[r2SCAN] tetragonal La₂Pt₂In [P4/mbm, tetragonal]: ε′(633 nm) = -0.23, imaginary dielectric function ε_2(633 nm) = 15
[r2SCAN] tetragonal La₃Pt₂B₂N₃ [I4/mmm, tetragonal]: ε′(633 nm) = 3.7, imaginary dielectric function ε_2(633 nm) = 5.2